Calculated properties

In$_{2}$Se$_{3}$ (Cc, No. 9), hole carriers | r2SCAN + SOC (remark: The undoped crystal's own electrons and holes change the coefficient by 10 μV/K or more up to 10¹⁸ per cm³ at 900 K, and the second set's often at heavier doping and lower temperature too. Those values hang on the gap, and on giving electrons and holes the same relaxation time. r2SCAN usually makes a gap too narrow. HSE06 gives these bands a gap of 1.43 eV) | Seebeck coefficient α for a doping density of 1e+18/cm³ at 300 K: 496 uV/K | Seebeck coefficient α for a doping density of 1e+19/cm³ at 300 K: 304 uV/K | Seebeck coefficient α for a doping density of 1e+20/cm³ at 300 K: 144 uV/K | Seebeck coefficient α for a doping density of 1e+21/cm³ at 300 K: 52 uV/K
hexagonal Rb$_{3}$Bi (P6$_{3}$/mmc, No. 194), mobile electrons | r2SCAN + SOC (remark: The undoped crystal's own electrons and holes change the coefficient by 10 μV/K or more up to 10¹⁸ per cm³ at 300 K, up to 10¹⁹ at 600 K and up to 10¹⁹ at 900 K, and the second set's often at heavier doping and lower temperature too. Those values hang on the overlap, and on giving electrons and holes the same relaxation time. r2SCAN can close a real gap. HSE06 gives these bands no gap) | Seebeck coefficient α for a doping density of 1e+18/cm³ at 300 K: -53 uV/K | Seebeck coefficient α for a doping density of 1e+19/cm³ at 300 K: -57 uV/K | Seebeck coefficient α for a doping density of 1e+20/cm³ at 300 K: -25 uV/K
Mg$_{3}$MoO$_{6}$ (R3, No. 146), hole carriers | HSE06 + SOC | Seebeck coefficient α for a doping density of 1e+18/cm³ at 300 K: 680 uV/K | Seebeck coefficient α for a doping density of 1e+19/cm³ at 300 K: 483 uV/K | Seebeck coefficient α for a doping density of 1e+20/cm³ at 300 K: 294 uV/K | Seebeck coefficient α for a doping density of 1e+21/cm³ at 300 K: 144 uV/K
Hf2ZrSe6 (C2/m), electrons | r2SCAN + SOC (remark: The undoped crystal's own electrons and holes change the coefficient by 10 μV/K or more up to 10¹⁸ per cm³ at 600 K and up to 10¹⁹ at 900 K, and the second set's often at heavier doping and lower temperature too. Those values hang on the gap, and on giving electrons and holes the same relaxation time. r2SCAN usually makes a gap too narrow. HSE06 gives these bands a gap of 0.77 eV) | Seebeck coefficient α for a doping density of 1e+18/cm³ at 300 K: -535 uV/K | Seebeck coefficient α for a doping density of 1e+19/cm³ at 300 K: -340 uV/K | Seebeck coefficient α for a doping density of 1e+20/cm³ at 300 K: -160 uV/K | Seebeck coefficient α for a doping density of 1e+21/cm³ at 300 K: -42 uV/K
InSeS (P2$_{1}$/c, No. 14), mobile electrons | HSE06 + SOC | Seebeck coefficient α for a doping density of 1e+18/cm³ at 300 K: -478 uV/K | Seebeck coefficient α for a doping density of 1e+19/cm³ at 300 K: -282 uV/K | Seebeck coefficient α for a doping density of 1e+20/cm³ at 300 K: -113 uV/K | Seebeck coefficient α for a doping density of 1e+21/cm³ at 300 K: -22 uV/K
Th$_{2}$AlH$_{4}$ (I4/mcm, No. 140), mobile electrons | r2SCAN + SOC (remark: The undoped crystal's own electrons and holes change the coefficient by 10 μV/K or more up to 10²¹ per cm³ at 300 K, up to 10²¹ at 600 K and up to 10²¹ at 900 K, and the second set's often at heavier doping and lower temperature too. Those values, of which some even have their sign reversed, hang on the overlap, and on giving electrons and holes the same relaxation time. r2SCAN can close a real gap. HSE06 gives these bands no gap) | Seebeck coefficient α for a doping density of 1e+18/cm³ at 300 K: 4 uV/K | Seebeck coefficient α for a doping density of 1e+19/cm³ at 300 K: 4 uV/K | Seebeck coefficient α for a doping density of 1e+20/cm³ at 300 K: 4 uV/K | Seebeck coefficient α for a doping density of 1e+21/cm³ at 300 K: 8 uV/K
beta-Li$_{2}$TiO$_{3}$, mobile electrons | r2SCAN + SOC | Seebeck coefficient α for a doping density of 1e+18/cm³ at 300 K: -666 uV/K | Seebeck coefficient α for a doping density of 1e+19/cm³ at 300 K: -468 uV/K | Seebeck coefficient α for a doping density of 1e+20/cm³ at 300 K: -275 uV/K | Seebeck coefficient α for a doping density of 1e+21/cm³ at 300 K: -107 uV/K
Ga3O3(PO4) (R3m), holes | r2SCAN + SOC | Seebeck coefficient α for a doping density of 1e+18/cm³ at 300 K: 766 uV/K | Seebeck coefficient α for a doping density of 1e+19/cm³ at 300 K: 568 uV/K | Seebeck coefficient α for a doping density of 1e+20/cm³ at 300 K: 370 uV/K | Seebeck coefficient α for a doping density of 1e+21/cm³ at 300 K: 176 uV/K
ZnPtO3 (R-3), electrons | HSE06 + SOC | Seebeck coefficient α for a doping density of 1e+18/cm³ at 300 K: -672 uV/K | Seebeck coefficient α for a doping density of 1e+19/cm³ at 300 K: -473 uV/K | Seebeck coefficient α for a doping density of 1e+20/cm³ at 300 K: -277 uV/K | Seebeck coefficient α for a doping density of 1e+21/cm³ at 300 K: -98 uV/K
beta-LiAl (Fd$\bar{3}$m, No. 227), hole carriers | r2SCAN + SOC (remark: The undoped crystal's own electrons and holes change the coefficient by 10 μV/K or more up to 10²⁰ per cm³ at 300 K, up to 10²¹ at 600 K and up to 10²¹ at 900 K, and the second set's often at heavier doping and lower temperature too. Those values, of which some even have their sign reversed, hang on the overlap, and on giving electrons and holes the same relaxation time. r2SCAN can close a real gap. HSE06 gives these bands no gap) | Seebeck coefficient α for a doping density of 1e+18/cm³ at 300 K: -17 uV/K | Seebeck coefficient α for a doping density of 1e+19/cm³ at 300 K: -17 uV/K | Seebeck coefficient α for a doping density of 1e+20/cm³ at 300 K: -15 uV/K | Seebeck coefficient α for a doping density of 1e+21/cm³ at 300 K: 14 uV/K
SmOF (R$\bar{3}$m, No. 166), mobile electrons | HSE06 | Seebeck coefficient α for a doping density of 1e+18/cm³ at 300 K: -650 uV/K | Seebeck coefficient α for a doping density of 1e+19/cm³ at 300 K: -452 uV/K | Seebeck coefficient α for a doping density of 1e+20/cm³ at 300 K: -254 uV/K | Seebeck coefficient α for a doping density of 1e+21/cm³ at 300 K: -70 uV/K
Ca$_{2}$InN (Cmcm, No. 63), mobile electrons | HSE06 + SOC | Seebeck coefficient α for a doping density of 1e+18/cm³ at 300 K: 16 uV/K | Seebeck coefficient α for a doping density of 1e+19/cm³ at 300 K: 16 uV/K | Seebeck coefficient α for a doping density of 1e+20/cm³ at 300 K: 16 uV/K
ErBi2O4Br (P4/mmm), electrons | r2SCAN + SOC | Seebeck coefficient α for a doping density of 1e+18/cm³ at 300 K: -340 uV/K | Seebeck coefficient α for a doping density of 1e+19/cm³ at 300 K: -157 uV/K | Seebeck coefficient α for a doping density of 1e+20/cm³ at 300 K: -44 uV/K
α-quartz-type GaAsO4 (P3121), holes | HSE06 + SOC (remark: The holes are so heavy that they may hop rather than move in bands, which the calculation assumes) | Seebeck coefficient α for a doping density of 1e+18/cm³ at 300 K: 835 uV/K | Seebeck coefficient α for a doping density of 1e+19/cm³ at 300 K: 636 uV/K | Seebeck coefficient α for a doping density of 1e+20/cm³ at 300 K: 438 uV/K | Seebeck coefficient α for a doping density of 1e+21/cm³ at 300 K: 237 uV/K
pyrargyrite (Ag$_{3}$SbS$_{3}$), hole carriers | r2SCAN + SOC | Seebeck coefficient α for a doping density of 1e+18/cm³ at 300 K: 415 uV/K | Seebeck coefficient α for a doping density of 1e+19/cm³ at 300 K: 224 uV/K | Seebeck coefficient α for a doping density of 1e+20/cm³ at 300 K: 75 uV/K
SrLa$_{2}$HfO$_{6}$ (R3, No. 146), hole carriers | r2SCAN + SOC | Seebeck coefficient α for a doping density of 1e+18/cm³ at 300 K: 748 uV/K | Seebeck coefficient α for a doping density of 1e+19/cm³ at 300 K: 550 uV/K | Seebeck coefficient α for a doping density of 1e+20/cm³ at 300 K: 353 uV/K | Seebeck coefficient α for a doping density of 1e+21/cm³ at 300 K: 164 uV/K
Ti$_{3}$O$_{3}$N$_{2}$ (Cm, No. 8), mobile electrons | r2SCAN + SOC | Seebeck coefficient α for a doping density of 1e+18/cm³ at 300 K: -559 uV/K | Seebeck coefficient α for a doping density of 1e+19/cm³ at 300 K: -362 uV/K | Seebeck coefficient α for a doping density of 1e+20/cm³ at 300 K: -179 uV/K | Seebeck coefficient α for a doping density of 1e+21/cm³ at 300 K: -48 uV/K
BaCaZnP2 (Cmc21), electrons | HSE06 + SOC | Seebeck coefficient α for a doping density of 1e+18/cm³ at 300 K: -392 uV/K | Seebeck coefficient α for a doping density of 1e+19/cm³ at 300 K: -203 uV/K | Seebeck coefficient α for a doping density of 1e+20/cm³ at 300 K: -65 uV/K
ZnInGaTeSe$_{3}$ (P1, No. 1), mobile electrons | HSE06 + SOC | Seebeck coefficient α for a doping density of 1e+18/cm³ at 300 K: -268 uV/K | Seebeck coefficient α for a doping density of 1e+19/cm³ at 300 K: -102 uV/K | Seebeck coefficient α for a doping density of 1e+20/cm³ at 300 K: -43 uV/K
Mg(ClO$_{3}$)$_{2}$·2H$_{2}$O (P2$_{1}$/c, No. 14), hole carriers | HSE06 + SOC | Seebeck coefficient α for a doping density of 1e+18/cm³ at 300 K: 672 uV/K | Seebeck coefficient α for a doping density of 1e+19/cm³ at 300 K: 474 uV/K | Seebeck coefficient α for a doping density of 1e+20/cm³ at 300 K: 286 uV/K | Seebeck coefficient α for a doping density of 1e+21/cm³ at 300 K: 144 uV/K
AlSbO$_{4}$ (Cmmm, No. 65), mobile electrons | r2SCAN + SOC | Seebeck coefficient α for a doping density of 1e+18/cm³ at 300 K: -347 uV/K | Seebeck coefficient α for a doping density of 1e+19/cm³ at 300 K: -163 uV/K | Seebeck coefficient α for a doping density of 1e+20/cm³ at 300 K: -46 uV/K
AgAsTeO$_{6}$ (P$\bar{3}$1c, No. 163), hole carriers | r2SCAN + SOC (remark: The undoped crystal's own electrons and holes change the coefficient by 10 μV/K or more up to 10¹⁸ per cm³ at 600 K and up to 10¹⁹ at 900 K, and the second set's often at heavier doping and lower temperature too. Those values, of which some even have their sign reversed, hang on the gap, and on giving electrons and holes the same relaxation time. r2SCAN usually makes a gap too narrow. HSE06 gives these bands a gap of 2.06 eV) | Seebeck coefficient α for a doping density of 1e+18/cm³ at 300 K: 768 uV/K | Seebeck coefficient α for a doping density of 1e+19/cm³ at 300 K: 570 uV/K | Seebeck coefficient α for a doping density of 1e+20/cm³ at 300 K: 372 uV/K | Seebeck coefficient α for a doping density of 1e+21/cm³ at 300 K: 177 uV/K
C18H15AgN4O4 (P-1), electrons | r2SCAN + SOC (remark: The electrons are so heavy that they may hop rather than move in bands, which the calculation assumes) | Seebeck coefficient α for a doping density of 1e+18/cm³ at 300 K: -743 uV/K | Seebeck coefficient α for a doping density of 1e+19/cm³ at 300 K: -544 uV/K | Seebeck coefficient α for a doping density of 1e+20/cm³ at 300 K: -345 uV/K | Seebeck coefficient α for a doping density of 1e+21/cm³ at 300 K: -138 uV/K
AgH3C5O3S (P-1), electrons | r2SCAN + SOC (remark: The electrons are so heavy that they may hop rather than move in bands, which the calculation assumes) | Seebeck coefficient α for a doping density of 1e+18/cm³ at 300 K: -680 uV/K | Seebeck coefficient α for a doping density of 1e+19/cm³ at 300 K: -481 uV/K | Seebeck coefficient α for a doping density of 1e+20/cm³ at 300 K: -285 uV/K | Seebeck coefficient α for a doping density of 1e+21/cm³ at 300 K: -94 uV/K